Calculated properties

| crystal | symmetry | method | number of 3d electrons per manganese atom in filled states | centre of gravity of the occupied Mn 3d states with respect to the Fermi energy [eV] | number of 3d electrons per iron atom in filled states | centre of gravity of the occupied Fe 3d states with respect to the Fermi energy [eV] | number of 5d electrons per iridium atom in filled states | centre of gravity of the occupied Ir 5d states with respect to the Fermi energy [eV] |
|---|---|---|---|---|---|---|---|---|
| Mn2FeIr | I-4m2 | r2SCAN meta-GGA | 5.6 | -3.09 | 6.6 | -3.15 | 8.2 | -3.19 |